1. V6Si5 in Ibam, No. 72: r2SCAN + spin-orbit coupling net spin magnetization 0.11 T
2. Fe3Al in Pm-3n: r2SCAN + spin-orbit coupling net spin magnetization 1.74 T [experiment: Fe3Al (Fm-3m): saturation magnetisation = 1.4 T]
3. CrNi2Pd in P4/mmm: r2SCAN + spin-orbit coupling net spin magnetization 0.17 T
4. Hf3Co8Ni in R3m, No. 160: r2SCAN + spin-orbit coupling net spin magnetization 0.79 T
5. Mn3VS6 in R3, No. 146: r2SCAN + spin-orbit coupling net spin magnetization 0.92 T
6. Ni14RhCu in Amm2: r2SCAN + spin-orbit coupling net spin magnetization 0.73 T
7. FeRh3Pt2 in P4/mmm, No. 123: r2SCAN + spin-orbit coupling net spin magnetization 0.16 T
8. C14H28MnN6O4S2 in P-1, No. 2: r2SCAN + spin-orbit coupling net spin magnetization 0.11 T
9. Cr2Se3 in R-3c, No. 167: r2SCAN + spin-orbit coupling net spin magnetization 0.70 T
10. MgCrV(PO4)2F2 in P1: r2SCAN + spin-orbit coupling net spin magnetization 0.34 T
11. NiMnSe4 in P2/m, No. 10: r2SCAN + spin-orbit coupling net spin magnetization 0.32 T
12. Tl3Zn2VF9 in P-3m1, No. 164: r2SCAN + spin-orbit coupling net spin magnetization 0.16 T
13. Sc4Co3Zn in P4/mmm, No. 123: r2SCAN + spin-orbit coupling net spin magnetization 0.14 T
14. Fr3CrF6 in Fm-3m, No. 225: r2SCAN + spin-orbit coupling net spin magnetization 0.16 T
15. Hf3Co8Pd in R3m, No. 160: r2SCAN + spin-orbit coupling net spin magnetization 0.76 T
16. Sc4CoNi2Rh in R-3m, No. 166: r2SCAN + spin-orbit coupling net spin magnetization 0.16 T
17. MnNi3 in Pmmm, No. 47: r2SCAN + spin-orbit coupling net spin magnetization 1.45 T [experiment: MnNi3 (Pm-3m): saturation magnetisation = 1.09 T (0 K, atomically ordered, absolute saturation)]
18. Fe14CoIr in Cmmm, No. 65: r2SCAN + spin-orbit coupling net spin magnetization 2.44 T
19. Ba2MnCrO6 in C2/m: r2SCAN + spin-orbit coupling net spin magnetization 0.08 T
20. Sc2FePd in P4/mmm, No. 123: r2SCAN + spin-orbit coupling net spin magnetization 0.19 T
21. Ni6Rh2Zn in C2/m, No. 12: r2SCAN + spin-orbit coupling net spin magnetization 0.64 T
22. Ni2PdPt in Cmmm, No. 65: r2SCAN + spin-orbit coupling net spin magnetization 0.55 T
23. Fe5Pt6Al in Cmmm: r2SCAN + spin-orbit coupling net spin magnetization 1.23 T
24. TaCrPt6 in P4/mmm, No. 123: r2SCAN + spin-orbit coupling net spin magnetization 0.35 T